Simulation summary

1. IrIn3 in Pnma, No. 62, temp. 600 K: DFT-r2SCAN (remark: metallic, and in good metals electrons carry most of the heat; the lattice part leaves out scattering by electrons, so may be too high) κL 1.1 W/m·K, isotopically pure lattice thermal conductivity 1.1 W/m·K, lattice thermal conductivity at a crystallite size of 100 nm 0.93 W/m·K, phononic thermal diffusivity 0.56 mm²/s, volumetric heat capacity at constant volume 1.97 MJ/(m³ K), anharmonic phonon linewidth as a percentage of phonon frequency (weighted by heat capacity) 5.1
2. Bi2CuSbS5 in Cmc2_1, No. 36: DFT-r2SCAN elastic stiffness C44 21.4 GPa, elastic stiffness C55 19.2 GPa, elastic stiffness C66 10.6 GPa
3. KNbAs2O8 in P2_1/c, No. 14: DFT-r2SCAN volume per atom 16.3 Å³ per atom
4. Co2Te3 in C2/m, No. 12: r2SCAN+rVV10 volume per atom 20.6 Å³ per atom
5. ZrNb3 in Immm, No. 71: DFT-r2SCAN plasma energy 6.56 eV, Fermi-surface rms average of vF 4.52 ×10⁵ m/s, product of resistivity and mean free path 5.63 ×10⁻¹⁶ Ω m², lowest free-carrier plasma energy 6.18 eV, maximum plasma frequency 7.18 eV, ρ × λ (best axis) 4.51 ×10⁻¹⁶ Ω m²
6. FeCo3Ga2 in P-3m1, No. 164, (0001) facet, top layer a half layer of Co, then Ga: DFT-r2SCAN work function 4.40 eV
7. RhNb3S6 in P6_322, No. 182: DFT-r2SCAN plasma energy 1.41 eV, Fermi-surface rms average of vF 2.33 ×10⁵ m/s, product of resistivity and mean free path 62.2 ×10⁻¹⁶ Ω m², lowest free-carrier plasma energy 1.33 eV, maximum plasma frequency 1.57 eV, ρ × λ (best axis) 50.9 ×10⁻¹⁶ Ω m²
8. Mg7RuMo16O56 in P1: DFT-HSE06 volume per atom 16.4 Å³ per atom
9. Sb8Se9S3 in P-1: the study of doping limits (r2SCAN+rVV10, against HSE06's band edges) n-type doping limit below the conduction band minimum 0.30 eV, p-type doping limit above the VBM 0.12 eV
10. Mg2ZnSeS2 in Cmc21, N on Se's site: r2SCAN with HSE06 band edges (remark: further charges may be stable) ZPL energy for electron capture by the 0 charge state 2.89 eV, lattice relaxation energy for electron capture by the 0 charge state 2.16 eV, average phonon energy for electron capture in charge state 0 18 meV, lower bound on the electron–phonon coupling strength (Huang–Rhys S) for electron capture at defect charge 0 122.7, classical electron capture barrier for charge state 0 0.06 eV
11. SnN2S2 in C2/m, No. 12: r2SCAN+rVV10 5s orbital population per Sn atom (occupied states) 1.2, centre of gravity of the occupied Sn 5s states with respect to the top of the valence band -7.36 eV, 5p orbital population per Sn atom (occupied states) 1.6, centre of gravity of the occupied Sn 5p states with respect to the top of the valence band -3.62 eV, 2p orbital population per N atom (occupied states) 3.0, centre of gravity of the occupied N 2p states with respect to the top of the valence band -5.06 eV
12. Sr2Ag2ZrS5 in C2/m, No. 12, point defect Zr_Sr[0], 30-atom simulation cell: DD-RSH-CAM+SOC theoretical energy gap between occupied and unoccupied states 1.129 eV
13. NbO-type tungsten mononitride, (310) facet: DFT-r2SCAN work function 4.18 eV [measured: WN (phase not stated): work function = 5 eV]
14. chromium(II) orthosilicate in Fddd, No. 70, (111) facet, top layer Cr, then O, from the bulk band edges: r2SCAN+U surface ionization potential (IP) 4.93 eV
15. KGaSb4 in Pnma, No. 62: perturbation theory (r2SCAN) high-frequency dielectric constant used as input to AMSET 11.9
16. Rb2Pd4U6S17 in P4/mnc: r2SCAN shifted to the HSE06 gap index of refraction at 589 nm for light polarized perpendicular to the c-axis 3.69, nc(589 nm) 3.30